{"formula": "chalcopyrite ZnSiSb2", "case": "carriers: holes", "xc": "a thermal average over PBEsol's bands (fitted to HSE06's, with spin-orbit coupling)", "hole conductivity effective mass (HSE06 bands) [m_0]": 0.308}